BiO(NO3) (bismuthyl nitrate) in Pcca by HSE06 → theoretical layer band gap 4.29 eV